Task: estimate the BEEF-vdW result for Na2AgAuPb2Se4 in P-1.
Answer: unit cell volume (10 atoms) 290.3 Å³ and volume per atom 29.03 Å³

Task: estimate the PBE+D3 result for Magnéli phase V5O9 in P-1.
Answer: unit cell volume (28 atoms) 278.9 Å³ and volume per atom 9.960 Å³

Task: estimate the PET-OMAD-S (machine-learned potential) result for Li3Lu2ScPt3Ge3 in Imm2.
Answer: unit cell volume 382.4 Å³ and number of formula units Z 2

Q: What does PET-OMat-S+D3(BJ) (machine-learned potential) give for MoSSe in P63mc?
A: The unit cell volume is 111.0 Å³ and the number of formula units Z is 2.

Task: estimate the r2SCAN result for CaLa3Rh4O14 in Pmna.
Answer: unit cell volume 558.4 Å³ and number of atoms in the cell 44

Q: What does AM05 give for rock-salt MgSe in Fm-3m?
A: The unit cell volume (8 atoms) is 162.6 Å³.

Task: estimate the r2SCAN result for NaCuSn2 in Cmcm.
Answer: unit cell volume 361.3 Å³, number of atoms in the cell 16 and volume per atom 22.58 Å³

Task: estimate the PBEsol result for TiWO5 in Pmn21.
Answer: unit cell volume 183.4 Å³, number of formula units Z 2 and volume per atom 13.10 Å³

Q: What does r2SCAN give for Mg3Hf2ZrNi6 in Immm?
A: The unit cell volume is 353.9 Å³ and the number of formula units Z is 2.

Task: estimate the r2SCAN+rVV10 result for Gd6CoCl10 in P-1.
Answer: unit cell volume 468.4 Å³, number of formula units Z 1 and volume per atom 27.55 Å³

Task: estimate the r2SCAN+D3(BJ) result for Ga2TeSe4 in C2/m.
Answer: unit cell volume 368.2 Å³ and number of formula units Z 2

Q: What does EAM (force field) give for W2Mo in I4/mmm?
A: The unit cell volume is 95.33 Å³ and the number of formula units Z is 2.

Task: estimate the AM05 result for Ca3SrNb2O9 in P-3m1.
Answer: unit cell volume (Z = 1) 228.2 Å³

Task: estimate the PBEsol result for ordered Mg0.5Zn0.5In2O4 in Amm2.
Answer: unit cell volume 327.0 Å³ and number of atoms in the cell 28

Q: What does PET-OMat-S+D3(BJ) (machine-learned potential) give for orthorhombic Sb2Se3?
A: The unit cell volume (Z = 4) is 528.1 Å³.

Task: estimate the PET-OMat-S (machine-learned potential) result for Ba3Cd2Sb4 in C2/m.
Answer: unit cell volume (Z = 2) 649.2 Å³